Calculated properties

compound; space group; functional; remark; hole mass (harmonic mean over directions) [m_e]
SrCu2SiS4; I-42m; AK13; doubtful; 0.996